[DFT (PBEsol)] cesium rubidium calcium hydride CsRbCa2H6 (space group No. 225): conventional cell volume = 731.4 Å³, number of formula units Z = 4, volume per atom = 18.28 Å³
[r2SCAN meta-GGA] gold phosphide AuP2 (space group No. 15): conventional cell volume = 223.6 Å³, number of formula units Z = 4